formula; space group; method; result
BiBO3; P6_322; r2SCAN+rVV10; "D_calc 6.84 g/cm^3; cohesive energy (E_coh) 5.44 eV/atom"
CaB4O7; R-3; r2SCAN+rVV10; "D_calc 2.68 g/cm^3; energy above the lowest-energy combination of other phases 76 meV atom⁻¹; cohesive energy (E_coh) 6.72 eV/atom"
Zr2H; Pn-3m; r²SCAN; "D_calc 6.05 g/cm^3; energy above the lowest-energy combination of other phases 33 meV atom⁻¹; cohesive energy (E_coh) 4.86 eV/atom; N(EF) 0.78 per eV per atom"
Dy2CuAs2; P6_3/mmc; r²SCAN; "D_calc 8.61 g/cm^3; N(EF) 0.303 per eV per atom"
PbCe2N2; I4/mmm; r²SCAN; "D_calc 7.67 g/cm^3; cohesive energy (E_coh) 5.41 eV/atom; N(EF) 0.49 per eV per atom"
Cu3NiO4; P-1; r²SCAN; "D_calc 6.69 g/cm^3; cohesive energy (E_coh) 4.27 eV/atom"
Ba2LaTaO6; Fm-3m; r²SCAN; "D_calc 6.97 g/cm^3; energy above the lowest-energy combination of other phases 24 meV atom⁻¹; cohesive energy (E_coh) 6.65 eV/atom"
Cs3CdBr5; I4/mcm; r2SCAN+rVV10; "D_calc 4.31 g/cm^3; energy above the lowest-energy combination of other phases 12 meV atom⁻¹; cohesive energy (E_coh) 2.97 eV/atom"